Compound  Symmetry  Theory  Result
Cu3AgZn2  C2/m  r²SCAN  plasma frequency 8.05 eV; root-mean-square Fermi velocity 11.4 ×10⁵ m/s; product of resistivity and mean free path 8.99 ×10⁻¹⁶ Ω m²; lowest Drude plasma frequency 7.23 eV; maximum plasma frequency 8.85 eV; product of bulk resistivity and mean free path (ρ$_{0λ}$) along the optimal axis 7.78 ×10⁻¹⁶ Ω m²
AlZn$_3$K$_2$F$_{12}$  #166  r²SCAN  plasma frequency 0.59 eV; root-mean-square Fermi velocity 1.41 ×10⁵ m/s; product of resistivity and mean free path 211 ×10⁻¹⁶ Ω m²; lowest Drude plasma frequency 0.09 eV; maximum plasma frequency 0.72 eV; product of bulk resistivity and mean free path (ρ$_{0λ}$) along the optimal axis 142 ×10⁻¹⁶ Ω m²
GaSr$_2$Ge  #11  r²SCAN  plasma frequency 2.11 eV; root-mean-square Fermi velocity 3.21 ×10⁵ m/s; product of resistivity and mean free path 38.1 ×10⁻¹⁶ Ω m²; lowest Drude plasma frequency 1.16 eV; maximum plasma frequency 2.67 eV; product of bulk resistivity and mean free path (ρ$_{0λ}$) along the optimal axis 24.8 ×10⁻¹⁶ Ω m²
CuNi  #51  r²SCAN  plasma frequency 5.00 eV; root-mean-square Fermi velocity 3.62 ×10⁵ m/s; product of resistivity and mean free path 8.14 ×10⁻¹⁶ Ω m²; lowest Drude plasma frequency 3.80 eV; maximum plasma frequency 6.22 eV; product of bulk resistivity and mean free path (ρ$_{0λ}$) along the optimal axis 5.16 ×10⁻¹⁶ Ω m²
rock salt indium phosphide  -  r²SCAN  plasma frequency 6.28 eV; root-mean-square Fermi velocity 7.47 ×10⁵ m/s; product of resistivity and mean free path 10.4 ×10⁻¹⁶ Ω m²
SnPdNb$_6$  #65  r²SCAN  plasma frequency 3.91 eV; root-mean-square Fermi velocity 3.38 ×10⁵ m/s; product of resistivity and mean free path 11.9 ×10⁻¹⁶ Ω m²; lowest Drude plasma frequency 3.16 eV; maximum plasma frequency 4.59 eV; product of bulk resistivity and mean free path (ρ$_{0λ}$) along the optimal axis 8.76 ×10⁻¹⁶ Ω m²
SnInAg$_2$Se$_4$  #31  r2SCAN+rVV10  plasma frequency 2.48 eV; root-mean-square Fermi velocity 5.79 ×10⁵ m/s; product of resistivity and mean free path 46.5 ×10⁻¹⁶ Ω m²; lowest Drude plasma frequency 0.55 eV; maximum plasma frequency 4.19 eV; product of bulk resistivity and mean free path (ρ$_{0λ}$) along the optimal axis 16.3 ×10⁻¹⁶ Ω m²
PtNb$_6$Sb  #200  r²SCAN  plasma frequency 2.81 eV; root-mean-square Fermi velocity 1.96 ×10⁵ m/s; product of resistivity and mean free path 14.0 ×10⁻¹⁶ Ω m²; transport spin polarization -7 %
Al$_2$GaAuCa  #107  r²SCAN  plasma frequency 5.38 eV; root-mean-square Fermi velocity 8.32 ×10⁵ m/s; product of resistivity and mean free path 14.8 ×10⁻¹⁶ Ω m²; lowest Drude plasma frequency 5.24 eV; maximum plasma frequency 5.45 eV; product of bulk resistivity and mean free path (ρ$_{0λ}$) along the optimal axis 14.7 ×10⁻¹⁶ Ω m²
Rh3As2  P21/m  r²SCAN  plasma frequency 3.13 eV; root-mean-square Fermi velocity 4.07 ×10⁵ m/s; product of resistivity and mean free path 21.5 ×10⁻¹⁶ Ω m²; lowest Drude plasma frequency 2.70 eV; maximum plasma frequency 3.42 eV; product of bulk resistivity and mean free path (ρ$_{0λ}$) along the optimal axis 17.5 ×10⁻¹⁶ Ω m²
AlGa$_3$In$_4$Ba$_2$  #115  r²SCAN  plasma frequency 3.34 eV; root-mean-square Fermi velocity 7.38 ×10⁵ m/s; product of resistivity and mean free path 35.0 ×10⁻¹⁶ Ω m²; lowest Drude plasma frequency 2.27 eV; maximum plasma frequency 3.77 eV; product of bulk resistivity and mean free path (ρ$_{0λ}$) along the optimal axis 28.4 ×10⁻¹⁶ Ω m²
Ca5MgNi4  C2/m  r²SCAN  plasma frequency 2.90 eV; root-mean-square Fermi velocity 3.41 ×10⁵ m/s; product of resistivity and mean free path 22.0 ×10⁻¹⁶ Ω m²; lowest Drude plasma frequency 2.56 eV; maximum plasma frequency 3.21 eV; product of bulk resistivity and mean free path (ρ$_{0λ}$) along the optimal axis 16.1 ×10⁻¹⁶ Ω m²